Within DFT (LDA), F6 Ga1 In1 Mn1 (P312, trigonal) is found to have a total magnetic moment of 5.00 μB/formula unit. Cu2 Ni1 Pd1 (R-3m, rhombohedral) was studied in HSEsol (remark: another spin order may be lower), where its magnetic moment equals 1.22 μB/formula unit. Within r²SCAN+U, U3F12·H2O (Cm, monoclinic) is found to have a net moment of 6.00 μB/formula unit. Within DFT-PBEsol, half-Heusler DyAuPb (remark: another spin order may be lower) is found to have a magnetic moment of 4.79 μB per formula unit. lead fluoroberyllate (I-4, tetragonal) was studied in r²SCAN+rVV10, where its net magnetic moment equals 0.00 μB/formula unit. Within r²SCAN+U, hexagonal rubidium hexafluoromanganate(IV) is found to have a magnetic moment of 3.00 μB per formula unit. Co1 Ni6 Pt1 (P-6m2, hexagonal) was studied in r²SCAN+rVV10, where its magnetic moment equals 6.73 μB per formula unit. MnNi5 (Cmmm) was studied in HSEsol, where its net moment equals 7.45 μB/formula unit. Cr1 Ge1 Se1 Te1 (R3m, rhombohedral) was studied in DFT-PBEsol (remark: another spin order may be lower), where its total spin moment equals 4.00 μB per formula unit. Within r²SCAN+rVV10, HfTaTe4 (P2/m) is found to have a net magnetic moment of 0.00 μB/formula unit. Within PBE+U, Co12 Cu1 Gd1 (Fm-3c, cubic) (remark: another spin order may be lower) is found to have a magnetic moment of 11.40 μB per formula unit. Within r²SCAN+rVV10, indium monoselenide (I4/mmm, tetragonal) is found to have a magnetic moment of 0.00 μB per formula unit. Within DFT-r2SCAN, Cu1 S3 Tl1 Zr1 (Cmcm, orthorhombic) is found to have a magnetic moment per formula unit of 0.00 μB. HfSi2O3N2 (Cm) was studied in DFT-r2SCAN, where its total spin moment equals 0.00 μB per formula unit. U2Cu4As5 (I4/mmm) was studied in PBEsol+SOC (remark: other calculations of this phase find no net moment), where its magnetic moment equals 2.76 μB/formula unit. Within vdW-DF-cx, Co2 Si1 Th1 (Cmcm, orthorhombic) is found to have a magnetic moment per formula unit of 0.00 μB.